Calculated properties

Crystal	Functional	Monolayer ionization potential [eV]	net magnetic moment per unit area of a freestanding monolayer [μB per nm²]	Computed difference between the minimum direct gap and the fundamental band gap of the freestanding monolayer [eV]	Computed E_g(monolayer) − E_g(bulk) [eV]
PbFCl-type strontium fluoroiodide	rev-vdW-DF2	6.88	0	0.05	0.17